TmPt$_{2}$Al in P6$_{3}$/mmc, element: Al
functional: r2SCAN
average Al 2p3/2 screening shift: 0.23 eV

(110) zinc blende copper monochloride surface in F$\bar{4}$3m, 9.4 Å film
functional: r2SCAN+D3(BJ)
E$_{vac}$ − E$_{CBM}$: 3.89 eV

RbCaZrF$_{7}$ in Cmcm
functional: HSE06
calculated E$_{g}$ (direct): 8.45 eV

LiGa$_{2}$ in Fm$\bar{3}$m
functional: PBEsol
enthalpy of formation: -0.01 eV/atom